- La2NiGa7 (space group P4mm, tetragonal): DFT-r2SCAN average QTAIM charge of La 1.46 e, average QTAIM charge of Ni -0.70 e, average QTAIM charge of Ga -0.32 e
- CaCo2Ga2B (space group P4/mmm, tetragonal): DFT-r2SCAN average QTAIM charge of Ca 1.36 e, average QTAIM charge of Co -0.27 e, average QTAIM charge of Ga -0.18 e, average QTAIM charge of B -0.48 e